Computed values

formula; symmetry; theory; remark; net moment per formula unit [μB]
K3AcBr6; P-6m2; r2SCAN0; -; 0.00
NaTlFe2S4; #5; DFT-HSE06; -; 0.00
ScAgC6Te2; #11; r2SCAN+rVV10; -; 0.00
RuCo2; Amm2; DFT (LDA); "doubtful; another spin order may be lower"; 1.39
Y2NiSi4O12; #12; PBE+U; another spin order may be lower; 1.99
α-Ti3AlC2; -; DFT-r2SCAN; -; 0.00
YZn12; #139; DFT-r2SCAN; -; 0.00
maricite NaMnPO4; #62; DFT-PBEsol; not the ground state; 5.00
LaCuO3; #12; r2SCAN+U; -; 0.00
La2MnAlO6; P4/mmm; vdW-DF-cx; "doubtful; other calculations of this phase find no net moment"; 3.53
Co2Sc3F15; #10; r2SCAN+U; -; 0.00
VMn2Au; #123; DFT-r2SCAN; -; 0.00
BaLu2S4; #62; DFT-r2SCAN; -; 0.00
Nb3Au2TlC2; #156; r2SCAN+rVV10; -; 0.00
Sr2SiSe4; #40; HSEsol; -; 0.00
Na2CuAl7; P4mm; r2SCAN+rVV10; -; 0.00
DyIrSi3; #107; DFT-r2SCAN; 4f moments left out; 0.00
Ba2CrF6; #64; DFT-PBEsol; -; 4.00
Th3Pt2Cl2; #164; r2SCAN+rVV10; -; 0.00
HgIn2Se4; I-4; r2SCAN+rVV10; -; 0.00
FeNi; R-3m; rVV10; -; 3.16
TiVMo2S8; #2; rVV10; another spin order may be lower; 0.98
BaPdSc2O6; Cmcm; r2SCAN+rVV10; -; 0.00
SmAsO4; I41/a; DFT-r2SCAN; 4f moments left out; 0.00
Ta6AlSb; #200; DFT-r2SCAN; -; 0.00
Nb2Co4Pt3; #164; DFT-PBEsol; another spin order may be lower; 3.86
Sm5Ga2Bi; #140; DFT-r2SCAN; 4f moments left out; 0.76
Y3MgH8; #221; DFT-r2SCAN; -; 0.79
CsFe2As2; #139; DFT-PBEsol; other calculations of this phase find no net moment; 1.47
CeAlSn; I41md; vdW-DF-cx; another spin order may be lower; 1.02
CoFe; #74; DFT-PBEsol; -; 4.34
green phase BaEr2CuO5; -; HSEsol; "in its own antiferromagnetic order; 4f moments left out"; 0.00